Crystal	Symmetry	Method	Result
TaV6Ru5	Immm	DFT (r2SCAN)	Curie temperature 100 K; mean field temperature 112 K; Curie Weiss temperature 111 K; magnon bandwidth 291 meV
CrVW2O8	Cmmm	r²SCAN+U	Curie temperature 134 K; mean field temperature 179 K; Curie Weiss temperature 139 K; magnon bandwidth 118 meV; spin wave stiffness 101 meV Å²; exchange stiffness 2.2 pJ/m